Task: estimate the r2SCAN result for the gadolinium palladium oxide GdPd2O4 (No. 88).
Answer: d ln μ/d ln V of the magnetic moment μ 0.02 and bulk modulus 169 GPa

Task: estimate the r²SCAN+U and HSE06 result for the magnesium manganese oxide MgMn4O8 (No. 7).
Answer: maximum longitudinal piezoelectric stress coefficient 0.17 C m⁻², max. longitudinal piezo coefficient d 1.3 pC/N, highest piezoelectric d constant for shear deformation 2.5 pC/N, magnitude of the hydrostatic piezoelectric coefficient dh 0.7 pC/N, largest longitudinal open-circuit electric field per unit uniaxial stress 14.7 mV m/N and largest electromechanical coupling k_t² 0.1 %

Q: What does r²SCAN+rVV10 give for the potassium silver bismuth oxide KAgBi2O4 (No. 5)?
A: The D_calc is 7.79 g/cc, the energy relative to the most stable decomposition products is 63 meV/atom and the cohesive energy Ec is 3.74 eV atom⁻¹.

Q: What does r2SCAN give for Ca2PdAu3Al4 intermetallic (No. 115)?
A: The Ca 3d contribution to N(EF) in states per eV per Ca atom is 0.50, the Pd 4d contribution to N(EF) in states per eV per Pd atom is 0.21, the Au 5d contribution to N(EF) in states per eV per Au atom is 0.098 and the Al 3p contribution to N(EF) in states per eV per Al atom is 0.55.

Task: estimate the r2SCAN result for the potassium copper vanadium selenide KCu2VSe4 (No. 40).
Answer: wavenumber of the most intense infrared band 374 cm^-1, IR intensity of the most intense mode 155 km/mol, sum of infrared (IR) band intensities 614 km/mol and maximum polar-mode LO frequency ωLO 382 cm^-1

Task: estimate the HSE06 result for the Cd 3d5/2 XPS peak of ordered Mg0.5Cd0.5Te (No. 160).
Answer: EB measured from E_VBM 402.01 eV

Task: estimate the r2SCAN result for EuScO3 (Pnma).
Answer: NV (300 K) 2.2e+20 cm⁻³, separation of the two highest valence bands in the VBM spin channel 0.00 eV and E_VBM − E_VBM(opposite spin) 0.41 eV

Task: estimate the r2SCAN result for MnPaP2N6 (No. 15).
Answer: abs(m_spin) on Mn (SOC) 3.23 μ_B